r2SCAN meta-GGA run on CdAsS₃ (space group C2/m) finished: electronic permittivity = 6.14
r2SCAN meta-GGA run on NaSnS₂ (space group I4̄2m) finished: electronic permittivity = 7.50, lowest optical vibration = -63 cm⁻¹, highest vibration at Γ, with the longitudinal shift = 361 cm⁻¹